r²SCAN predicts that manganese(III) sulfide (Mn2S3) (P-31c) has a partial DOS of Mn 3d states at E_F per eV and Mn atom of 0.47 and a partial DOS of S 3p states at E_F per eV and S atom of 0.34.

r2SCAN+rVV10 with HSE06 band edges predicts that substitutional magnesium on the indium site in WZ indium arsenide (at the chemical potential limit most favorable to the defect) has a defect formation energy at the valence band maximum (q = 0) of 0.72 eV and a defect formation energy at the valence band maximum (q = -1) of 0.76 eV.

r2SCAN+rVV10 predicts that C11H8N2 (Cc) has a theoretical bandgap of 2.8 eV.

r2SCAN shifted to the HSE06 gap with spin–orbit coupling predicts that BiSbBr6 (C2) has a RI (long-wavelength limit) of 2.40, a high-frequency dielectric constant of 5.74, an optical constant n at 589 nm of 2.66, a birefringence in the long-wavelength limit of 0.066, a 589 nm birefringence of 0.112 and an optical absorption edge at 1 μm⁻¹ (direct transitions only) of 2.41 eV.

r²SCAN gives Ca2LaNi2Pt7 (R-3m) a La 5d orbital occupancy per atom of 2.2, a centroid of the occupied La 5d PDOS (E_F = 0) of -3.36 eV, a La 4f orbital occupancy per atom of 0.2, a centroid of the occupied La 4f PDOS (E_F = 0) of -2.22 eV, a Ni 3d orbital occupancy per atom of 8.8 and a centroid of the occupied Ni 3d PDOS (E_F = 0) of -1.70 eV.

r2SCAN+rVV10 predicts that Rb2UPuSe6 (Fm-3m) has a local magnetic moment on U of 0.35 μB, a local magnetic moment on Pu of 4.22 μB and a local magnetic moment on Se of -0.11 μB.

G0W0@r2SCAN (with r2SCAN's spin-orbit coupling added) gives ilmenite-type zinc metatitanate a theoretical energy of the minimum direct gap above E_g in G₀W₀ with SO coupling of 0.02 eV.

r²SCAN gives Ta4Cr (I4/m) a Drude plasma energy ħΩ_p of 5.33 eV, a Fermi-surface rms average of v_F of 4.15 ×10⁵ m/s, a figure of merit ρ_0λ of 7.57 ×10⁻¹⁶ Ω m², a smallest intraband plasma frequency of 4.52 eV, an ω_p,max of 6.66 eV and a product of resistivity and electron mean free path along the most favourable axis of 4.99 ×10⁻¹⁶ Ω m².

r²SCAN predicts that Sr2Ag3Zn4In (P-4m2) has a reflectivity for light of wavelength 450 nm of 68 %, a reflectivity for light of wavelength 550 nm of 78 %, a reflectivity for light of wavelength 633 nm of 79 % and a reflectivity for light of wavelength 650 nm of 78 %.

r²SCAN gives CaLaAg3 (Cmcm) a g(E_F) of 0.66 per eV per atom.

r²SCAN predicts that Li2CuSn (F-43m) has an elastic stiffness C11 of 81.9 GPa, an elastic stiffness C12 of 46.0 GPa and an elastic stiffness C44 of 58.7 GPa.

r2SCAN+rVV10 predicts that RbAgReBr6 (P-31c) has a V_zz(Re) of -0.39 ×10²¹ V/m², an asymmetry parameter η of the Re EFG tensor of 0.10, a size of the Re NMR quadrupolar coupling C_Q of 18.4 MHz, a highest ν_NQR(Re) of 5.50 MHz, a V_zz(Br) of 31.9 ×10²¹ V/m² and an asymmetry parameter η of the Br EFG tensor of 0.31.

r2SCAN+rVV10 predicts that ordered CaAs0.5P0.5 (P3m1) has a theoretical bandgap of 0.2 eV.

r2SCAN with the coupling to phonons gives TaNb6Al (I4/mmm) an electronic heat capacity coefficient γ_el (r2SCAN functional) of 40.03 mJ/(mol K²).

r2SCAN+rVV10 gives KTlTeCl6 (P-31c) an atomic volume of 33 A^3/atom.

r²SCAN gives La4Ir2In5 (P2/m) an elastic stiffness C46 of 3.6 GPa.

r2SCAN+U gives Cs2Co3F8 (C2/m) a hole effective density of states (Nv) at 300 K of 2.5e+20 per cm³, an energy separation to the next valence band of the same spin of 0.08 eV and a ΔE to VB top of opposite spin of 0.70 eV.

r²SCAN gives CrBrCl2 (Cmcm) an atomic volume of 27 A^3/atom.

r²SCAN predicts that Sr2NiH5 (I4mm) has a hull distance of 18 meV per atom, an atomisation energy per atom of 3.02 eV atom⁻¹ and a calculated density of 3.85 g/cm³.

PBEsol predicts that Li3TaSe2Te2 (Cmm2) (-0.75% axial strain in the [010] direction) has a lowest zone-centre optic mode frequency (negative when imaginary) of 34.57 1/cm, a mean high-frequency relative permittivity of 4.015 and an isotropically averaged refractive index n(λ → ∞) of 2.004.

r²SCAN gives AgScSe2 (P-3m1) a V_zz(Se) of 1.34 ×10²¹ V/m² and an asymmetry parameter η of the Se EFG tensor of 0.00.

r²SCAN predicts that NaNd2CuS4 (Cmcm) has an electron density-of-states effective mass of 1.0 m_e, an effective density of states in the conduction band at 300 K of 2.6e+19 per cm³, an energy difference between the first and second conduction bands of 0.00 eV, a hole effective mass of 1.1 m_e, a hole DOS mass m_dh of 1.8 m_e and a hole effective density of states (Nv) at 300 K of 6.2e+19 per cm³.

LDA gives Cr5Ru3 (P4/mmm) an atomic volume of 12 A^3/atom.

r2SCAN+rVV10 shifted to the HSE06 gap gives CmTlPo2 (R-3m) a theoretical onset–gap separation (E_onset − E_gap) of 0.70 eV, an optical absorption edge at 10 μm⁻¹ (direct transitions only) of 2.00 eV, a 589 nm absorption coefficient due to k-conserving transitions of 8.9 per μm and an ideal PCE at 0.5 μm absorber thickness (direct transitions only) of 15.6 %.

r2SCAN shifted to the HSE06 gap gives CaAg6F8 (R-3) a theoretical onset–gap separation (E_onset − E_gap) of 0.29 eV, an optical absorption edge at 10 μm⁻¹ (direct transitions only) of 4.58 eV, a 589 nm absorption coefficient due to k-conserving transitions of 0.00 per μm and an ideal PCE at 0.5 μm absorber thickness (direct transitions only) of 8.3 %.

r2SCAN+rVV10 predicts that AuBi2Se (R-3m) has an atomic volume of 26 A^3/atom.

r²SCAN gives amorphous tungsten-silicon-nitrogen (50 at.% W, 20 at.% Si and 30 at.% N) (remark: a learned potential made the glass; this method failed its lab check) a thermal conductivity κ at 600 K of 5.73 W/m-K.

r²SCAN gives Sr4Ta2O9 (Pbcn) a minimum Ta–O interatomic distance of 1.89 angstrom and a minimum Sr–O interatomic distance of 2.35 angstrom.

N12 gives gamma′-NbCo3 (-1.6% axial strain in the [001] direction) a D(E) averaged from about 0.2 eV below to about 0.2 eV above E_F of 1.001 states/eV per atom, a mean carrier speed at the Fermi energy of 2.590 10⁵ m/s, a strain energy of 2.454 meV per atom and a longitudinal stress in uniaxial tension (+) or compression (−) of -4.231 GPa.

r2SCAN+rVV10 predicts that Cmcm YGe3(010) on P4mm BaTiO3(100) (remark: this method failed a lab check: work of separation) has a work of separation per unit area of 3.39 J/m².

When YAl (Cmcm) is measured, the density is 3.921 g/cm³ (X-ray density). r²SCAN gives B2 YAl a calculated density of 4.12 g/cm³, an energy above the convex hull of competing phases of 41 meV per atom, an atomisation energy per atom of 4.29 eV atom⁻¹ and a density of states at the Fermi energy of 0.32 per eV per atom.

PET-OMat-S (machine-learned potential) predicts that Ba2Fe3CuGa10 (Cm) has a G_H of 32.65 GPa, a Hill-averaged Young's modulus of 80.87 GPa, a maximum zone-centre phonon frequency ω_max of the modelled cell of 311.9 1/cm, a mixing energy relative to BaFe2Ga5 and BaCu2Ga5 in the Immm structure of 0.780 meV per atom, a Poisson's ratio ν_H in the Hill approximation of 0.239 and a polycrystalline longitudinal sound velocity of 3.838 km/s.